Computed values

Crystal  Symmetry  Method  Remark  Result
titanium oxyfluoride  P4/mmm  DFT-PBEsol  -  volume of the unit cell 55.82 Å³; number of formula units Z 1
silicon tetrabromide  I-43m  rev-vdW-DF2  doubtful: two programs disagree under rev-vdW-DF2  conventional cell volume 390.7 Å³; number of atoms in the cell 10
Ge2Sb2STe4  Cm  DFT-PBEsol  -  unit cell volume 517.8 Å³; number of formula units Z 2
Pb2CdBeS4  P3m1  DFT-PBEsol  -  cell volume (8 atoms) 202.4 Å³; volume per atom 25.30 Å³
CaRhAsF  P4/nmm  DFT-PBEsol  -  volume of the unit cell 129.5 Å³; number of formula units Z 2
NiW2  Fm-3m  DFT-PBEsol  -  cell volume V 186.6 Å³; number of atoms in the cell 12; volume per atom 15.55 Å³
AgAl  P-3m1  EAM (force field)  doubtful: it relaxed to a cell whose proportions differ from the given one's by over 8%  volume of the conventional unit cell (4 atoms) 67.95 Å³; volume per atom 16.99 Å³
Zr2V4Mo2Si3Ge  C2  DFT (r2SCAN)  -  unit cell volume 365.8 Å³; number of atoms in the cell 24
PrAuAl3  I4mm  DFT-PBEsol  -  unit cell volume 198.8 Å³; number of formula units Z 2
MgCoNiIn  F-43m  DFT-PBEsol  -  volume of the unit cell (16 atoms) 223.5 Å³
InGaSbP  P4/nmm  DFT (r2SCAN)  -  volume of the unit cell 183.1 Å³; number of formula units Z 2
Fe7Mn3  P3m1  DFT-PBEsol  -  cell volume 99.41 Å³; number of formula units Z 1
GeSi3  R3m  PET-OMAD-S (machine-learned potential)  -  cell volume (hexagonal axes) 247.2 Å³; number of formula units Z 3
ordered In0.25Ga0.75As  P-4m2  LAK  -  unit cell volume (8 atoms) 203.3 Å³
KBaP  Pnma  r2SCAN+rVV10  -  unit-cell volume (Z = 4) 390.6 Å³
MgCuO2  P-6m2  DFT (LDA)  -  cell volume V 42.18 Å³; number of formula units Z 1; volume per atom 10.54 Å³
YPd2Si2  I4/mmm  DFT (r2SCAN)  -  cell volume V (10 atoms) 169.7 Å³
CaYPS  R3m  DFT-PBEsol  -  unit-cell volume (hexagonal axes) 269.7 Å³; number of atoms in the cell 12
Ge3Si  P3m1  DFT-PBEsol  -  volume of the conventional unit cell (4 atoms) 87.92 Å³
MgNi2Al  P4/mmm  PET-OMAD-S (machine-learned potential)  -  unit cell volume (Z = 1) 50.14 Å³; volume per atom 12.53 Å³
ZnAl2SnN4  I-4  MACE-MPA-0 (machine-learned potential)  -  unit cell volume 195.1 Å³; number of atoms in the cell 16
C4H6MnO5  Pna2_1  r2SCAN+U+rVV10  -  conventional cell volume 627.2 Å³; number of formula units Z 4; volume per atom 9.800 Å³
Cs2LiCdF6  I4/mmm  DFT-PBEsol  -  unit cell volume (Z = 2) 322.9 Å³
TaMnRh6  P4/mmm  DFT-PBEsol  -  cell volume 111.0 Å³; number of formula units Z 1